Formula	Symmetry	Functional	Result
BaCaTiO4	Cmcm	r2SCAN	volume of the unit cell 451.4 Å³; number of atoms in the cell 28
Sr5RhAu2	C2/c	r2SCAN	unit cell volume 1089 Å³; number of formula units Z 4
YCdInO4	R3m	rev-vdW-DF2	volume of the unit cell (hexagonal axes) 322.7 Å³; number of atoms in the cell 21
Mg2ZnO3	C2/m	PBE	unit cell volume (24 atoms) 234.9 Å³
ZnGa2SnP4	I-42m	HSE06+D3	unit cell volume (Z = 2) 332.3 Å³
MgNi2AuN	P4/mmm	r2SCAN	unit-cell volume (Z = 1) 60.05 Å³
Heusler Co2VGa	-	r2SCAN	conventional cell volume 187.0 Å³; number of atoms in the cell 16
B20 CoGe	P213	r2SCAN	cell volume V 95.99 Å³; number of atoms in the cell 8
Co4GeSi	P-6m2	PBE	conventional cell volume 66.72 Å³; number of formula units Z 1
LaMgGe	I4_1md	r2SCAN	unit cell volume 311.0 Å³; number of atoms in the cell 12; volume per atom 25.91 Å³
Ca2ZrTeO6	C2/m	PBE	volume of the conventional unit cell (20 atoms) 278.2 Å³
monoclinic NaHO	P2_1/m	PBEsol	cell volume (Z = 2) 62.46 Å³
Ga4NSb3	Pmm2	LDA	unit cell volume (8 atoms) 181.6 Å³
Na2TaNbO6	R3	LDA	volume of the conventional unit cell (hexagonal axes) 345.3 Å³; number of formula units Z 3; volume per atom 11.51 Å³
Ca3In(BO3)3	R-3	r2SCAN	volume of the unit cell (hexagonal axes, 96 atoms) 1116 Å³
Ta2IrAl3	P6_3/mmc	PBEsol	cell volume 181.4 Å³; number of formula units Z 2; volume per atom 15.12 Å³